With r²SCAN+DMFT on the frontier bands at 600 K, paramagnetic, we obtain for KV4O8 (I4/m) (bands: r2scan, kelvin: 600) a paramagnetic gap from DMFT on the frontier bands of 0.0 eV and a screened local moment along a single axis in paramagnetic frontier-band DMFT of 1.1 μB.
Calculations on Rb₃TiCl₂F₄ (P4/mmm) (kelvin: 600) with PBEsol+DMFT on the frontier bands at 600 K, paramagnetic yield a paramagnetic gap from DMFT on the frontier bands of 6.4 eV, a screened local moment along a single axis in paramagnetic frontier-band DMFT of 1 μB and a single-axis instantaneous local moment (frontier-band DMFT) of 1 μB.
With r²SCAN+DMFT on the frontier bands at 600 K, paramagnetic, we obtain for CaYRu2O6 (Amm2) (bands: r2scan, kelvin: 600) a paramagnetic gap from DMFT on the frontier bands of 0.0 eV, a screened local moment along a single axis in paramagnetic frontier-band DMFT of 1.2 μB and a single-axis instantaneous local moment (frontier-band DMFT) of 1.45 μB.